Crystal  Space group  Functional  Remark  Result
MnP-type ZrTe  -  rVV10  -  unit cell volume 204.3 Å³; number of atoms in the cell 8
BaEu2ZnO5  Pnma  GGA-PBE  -  unit cell volume 534.2 Å³; number of formula units Z 4; volume per atom 14.84 Å³
Zr2As2O9  Cmcm  r²SCAN  -  unit cell volume 740.0 Å³; number of atoms in the cell 52; volume per atom 14.23 Å³
Hf3PdAg2  P4/mmm  r2SCAN+D3(BJ)-ATM  -  unit cell volume 113.0 Å³; number of formula units Z 1
CsH2I  Pmmn  GGA-PBEsol  -  unit cell volume (Z = 2) 237.3 Å³
Y2FeCoGe4  C2  GGA-PBEsol  -  unit cell volume (48 atoms) 830.2 Å³; volume per atom 17.30 Å³
HfTaNbC3  Imm2  GGA-PBEsol  -  unit cell volume (Z = 2) 136.1 Å³
calcite LuBO3  R-3c  r²SCAN  -  unit cell volume (hexagonal axes) 340.5 Å³; number of atoms in the cell 30
TiCrMn2  P4/mmm  r²SCAN  -  unit cell volume 57.16 Å³; number of atoms in the cell 4
CuTaO3  Cmcm  MACE-MPA-0 (machine-learned potential)  doubtful: it relaxed to a cell whose proportions differ from the given one's by over 8%  unit cell volume 336.4 Å³; number of atoms in the cell 20; volume per atom 16.82 Å³
Re2Al  I4/mmm  r²SCAN  -  unit cell volume (Z = 2) 85.20 Å³; volume per atom 14.20 Å³
Sc2AuIn  P4/mmm  vdW-DF3-opt1  -  unit cell volume (4 atoms) 81.53 Å³; volume per atom 20.38 Å³
AgCuAl6  Fm-3m  HSE  -  unit cell volume (32 atoms) 511.9 Å³
Ag4Au2TaNbSe7S  Pm  r²SCAN  -  unit cell volume 464.2 Å³; number of formula units Z 1
CH4N2S  P4/nmm  SevenNet-0+D3(BJ) (machine-learned potential)  -  unit cell volume 164.3 Å³; number of atoms in the cell 16; volume per atom 10.27 Å³
BaYZn3GaO7  P63mc  r²SCAN  -  unit cell volume 358.3 Å³; number of formula units Z 2
TaO2  P63/mmc  optB88-vdW  -  unit cell volume 74.53 Å³; number of atoms in the cell 6
CsCl-type MgAg  -  GGA-PBEsol  -  unit cell volume (2 atoms) 35.43 Å³; volume per atom 17.72 Å³
Li2PdGa  F-43m  SevenNet-l3i5 (machine-learned potential)  -  unit cell volume 228.6 Å³; number of formula units Z 4
TlIn2GaCl4  P2/m  r2SCAN+rVV10  -  unit cell volume 244.3 Å³; number of formula units Z 1; volume per atom 30.54 Å³
NaBeSb  P63/mmc  PET-MAD-S 1.6 (machine-learned potential)  -  unit cell volume (Z = 2) 138.8 Å³
LuHf2Zr  Pmm2  PET-OMat-S (machine-learned potential)  -  unit cell volume 95.45 Å³; number of formula units Z 1; volume per atom 23.86 Å³
Mg2NiTa2O8  C2/c  r2SCAN+U  -  unit cell volume 569.4 Å³; number of atoms in the cell 52
ZrTiSi  Pnma  r²SCAN  -  unit cell volume (12 atoms) 213.0 Å³; volume per atom 17.75 Å³